With DFT-r2SCAN, we obtain for Ge1 Mn1 Y1 in P4/nmm, #129 a unit cell volume of 120.2 Å³ and a number of atoms in the cell of 6.

With DFT-r2SCAN, we obtain for Nb1 Sn1 in I4/mmm, #139 a unit cell volume of 180.7 Å³ and a number of atoms in the cell of 8.

With DFT (LDA), we obtain for Cu6 Se8 Sn1 W1 in F-43m, #216 a unit cell volume of 1358 Å³, a number of atoms in the cell of 64 and a volume per atom of 21.23 Å³.

Calculations on HfTa2Si6 in C222 with PET-MAD-S 1.6 (machine-learned potential) yield a unit cell volume (18 atoms) of 266.2 Å³.

Calculations on Al2 Si1 Ti1 in I-4m2, #119 with DFT-r2SCAN yield a unit cell volume (8 atoms) of 116.7 Å³ and a volume per atom of 14.59 Å³.

Calculations on hexagonal SrNiO₃ with DFT-PBEsol yield a unit cell volume (10 atoms) of 116.8 Å³.

Calculations on Pt5 Sb1 Tl1 in P4/mmm, #123 with DFT-r2SCAN yield a unit cell volume (Z = 1) of 124.8 Å³.

With DFT-r2SCAN, we obtain for Cr1 Mo1 W4 in P4/mmm, #123 a unit cell volume of 90.96 Å³, a number of formula units Z of 1 and a volume per atom of 15.16 Å³.